Simulation summary

2H-YCuO2 (P63/mmc), Cu vacancy
functional: r2SCAN with HSE06 band edges
remark: further charges may be stable
unpaired-electron count n_unp at a net charge of 0: 1
unpaired-electron count n_unp at a net charge of -1: 0.00

Mn4ScW (F-43m, no. 216)
functional: DFT-r2SCAN
reflectance (λ = 450 nm): 53 %
reflectance (λ = 550 nm): 55 %
reflectance (λ = 633 nm): 56 %
reflectance (λ = 650 nm): 55 %